Calculated properties

1. InBrCl2 (space group #2): HSE06 calculated minimum direct band gap 4.36 eV, calculated band-gap energy (incl. SOC) 4.32 eV
2. Fe2RuI8 (space group C2/m): r2SCAN+U+rVV10 calculated minimum direct band gap 0.38 eV, calculated band-gap energy (incl. SOC) 0.28 eV
3. CsLaP4O12 (space group #4): vdW-DF2 calculated minimum direct band gap 4.81 eV
4. LiMgAlF6 (space group P321): r2SCAN calculated minimum direct band gap 8.97 eV